formula & space group & functional & remark & p-type doping limit above the VBM [eV] & n-type doping limit below the CBM [eV] \\
\hline
Ba2BiInSe5 & Cmc21 & r²SCAN+rVV10 with HSE06 band edges & - & -0.22 & -0.10 \\
AgCuHgSiSe$_4$ & I$\bar{4}$ & r²SCAN with HSE06 band edges & only lower bounds & 0.46 & 0.07 \\
ZnSiAsP & I2$_1$2$_1$2$_1$ & r²SCAN with HSE06 band edges & - & -0.18 & 0.19 \\
MgHgZn2S4 & I-42m & r²SCAN with HSE06 band edges & - & 0.15 & 0.29 \\